Within r2SCAN meta-GGA, MgRu2Sn (#123) is found to have an interband imaginary permittivity ε″ at 3 eV of 12 and an interband imaginary permittivity ε″ at 5 eV of 6.8.
Within r2SCAN+rVV10, La3P2S (Immm) is found to have an interband imaginary permittivity ε″ at 3 eV of 5.5 and an interband imaginary permittivity ε″ at 5 eV of 6.9.
Within r2SCAN meta-GGA, Ce2YNi2Si2 (R-3m) is found to have an interband imaginary permittivity ε″ at 3 eV of 13 and an interband imaginary permittivity ε″ at 5 eV of 9.7.
Zr2GaN (#160) was studied in r2SCAN meta-GGA, where its interband imaginary permittivity ε″ at 0.5 eV equals 25, its interband imaginary permittivity ε″ at 0.75 eV equals 20, its interband imaginary permittivity ε″ at 1 eV equals 30, its interband imaginary permittivity ε″ at 1.25 eV equals 29, its interband imaginary permittivity ε″ at 1.5 eV equals 23 and its interband imaginary permittivity ε″ at 2 eV equals 20.
FeNi2PtN (#123) was studied in r2SCAN meta-GGA, where its interband imaginary permittivity ε″ at 3 eV equals 11 and its interband imaginary permittivity ε″ at 5 eV equals 9.0.
FeCo4Zn2 (#65) was studied in r2SCAN meta-GGA, where its interband imaginary permittivity ε″ at 3 eV equals 14 and its interband imaginary permittivity ε″ at 5 eV equals 5.4.
Sr2Mg2Cu (#15) was studied in r2SCAN meta-GGA, where its interband imaginary permittivity ε″ at 3 eV equals 4.6 and its interband imaginary permittivity ε″ at 5 eV equals 2.1.
MgPd7Te2 (#139) was studied in r2SCAN meta-GGA, where its interband imaginary permittivity ε″ at 0.5 eV equals 38, its interband imaginary permittivity ε″ at 0.75 eV equals 37, its interband imaginary permittivity ε″ at 1 eV equals 49, its interband imaginary permittivity ε″ at 1.25 eV equals 44, its interband imaginary permittivity ε″ at 1.5 eV equals 34 and its interband imaginary permittivity ε″ at 2 eV equals 23.
Pt2NiSi (#69) was studied in r2SCAN meta-GGA, where its interband imaginary permittivity ε″ at 3 eV equals 16 and its interband imaginary permittivity ε″ at 5 eV equals 8.8.
Within r2SCAN meta-GGA, ScCuIn (#187) is found to have an interband imaginary permittivity ε″ at 3 eV of 8.9 and an interband imaginary permittivity ε″ at 5 eV of 11.
Within r2SCAN+rVV10, BaGaBi (#186) is found to have an interband imaginary permittivity ε″ at 3 eV of 18 and an interband imaginary permittivity ε″ at 5 eV of 6.5.
Within r2SCAN meta-GGA, Ba2MgIn7 (#115) is found to have an interband imaginary permittivity ε″ at 3 eV of 14 and an interband imaginary permittivity ε″ at 5 eV of 4.1.
AuIn (#63) was studied in r2SCAN meta-GGA, where its interband imaginary permittivity ε″ at 0.5 eV equals 44, its interband imaginary permittivity ε″ at 0.75 eV equals 51, its interband imaginary permittivity ε″ at 1 eV equals 63, its interband imaginary permittivity ε″ at 1.25 eV equals 46, its interband imaginary permittivity ε″ at 1.5 eV equals 33 and its interband imaginary permittivity ε″ at 2 eV equals 22.
Nb2PdSe6 (#12) was studied in r2SCAN+rVV10, where its interband imaginary permittivity ε″ at 0.5 eV equals 21, its interband imaginary permittivity ε″ at 0.75 eV equals 7.9, its interband imaginary permittivity ε″ at 1 eV equals 6.1, its interband imaginary permittivity ε″ at 1.25 eV equals 6.8, its interband imaginary permittivity ε″ at 1.5 eV equals 6.5 and its interband imaginary permittivity ε″ at 2 eV equals 10.
Y3Mg3Zn2Al (#189) was studied in r2SCAN meta-GGA, where its interband imaginary permittivity ε″ at 3 eV equals 8.6 and its interband imaginary permittivity ε″ at 5 eV equals 6.4.
Y2PdAu8 (#71) was studied in r2SCAN meta-GGA, where its interband imaginary permittivity ε″ at 0.5 eV equals 65, its interband imaginary permittivity ε″ at 0.75 eV equals 45, its interband imaginary permittivity ε″ at 1 eV equals 27, its interband imaginary permittivity ε″ at 1.25 eV equals 19, its interband imaginary permittivity ε″ at 1.5 eV equals 18 and its interband imaginary permittivity ε″ at 2 eV equals 17.
RhGa2Al6 (#189) was studied in r2SCAN meta-GGA, where its interband imaginary permittivity ε″ at 3 eV equals 26 and its interband imaginary permittivity ε″ at 5 eV equals 5.1.
Within r2SCAN meta-GGA, RhAu4Zn5 (P4/mmm) is found to have an interband imaginary permittivity ε″ at 3 eV of 7.7 and an interband imaginary permittivity ε″ at 5 eV of 5.0.
Y6SbTe2Se3 (C2/m) was studied in r2SCAN+rVV10, where its interband imaginary permittivity ε″ at 3 eV equals 4.7 and its interband imaginary permittivity ε″ at 5 eV equals 7.6.
Within r2SCAN meta-GGA, MgZrZn10 (#47) is found to have an interband imaginary permittivity ε″ at 3 eV of 27 and an interband imaginary permittivity ε″ at 5 eV of 4.9.
Within r2SCAN meta-GGA, SrNi2Ir3 (#191) is found to have an interband imaginary permittivity ε″ at 3 eV of 12 and an interband imaginary permittivity ε″ at 5 eV of 6.4.
Cu8AgAl4 (#25) was studied in r2SCAN meta-GGA, where its interband imaginary permittivity ε″ at 3 eV equals 12 and its interband imaginary permittivity ε″ at 5 eV equals 5.6.
WRh5 (#38) was studied in r2SCAN meta-GGA, where its interband imaginary permittivity ε″ at 0.5 eV equals 146, its interband imaginary permittivity ε″ at 0.75 eV equals 83, its interband imaginary permittivity ε″ at 1 eV equals 64, its interband imaginary permittivity ε″ at 1.25 eV equals 59, its interband imaginary permittivity ε″ at 1.5 eV equals 51 and its interband imaginary permittivity ε″ at 2 eV equals 42.
Within r2SCAN meta-GGA, Mg5Al9 (#166) is found to have an interband imaginary permittivity ε″ at 3 eV of 7.5 and an interband imaginary permittivity ε″ at 5 eV of 1.7.